* triclinic Bi2Al31Sb15As16 [No. 1]: HSEsol volume of the unit cell (Z = 1) 1650 Å³, volume per atom 25.78 Å³
* orthorhombic GaPSe2S2 [No. 16]: optB86b-vdW unit cell volume (Z = 2) 317.8 Å³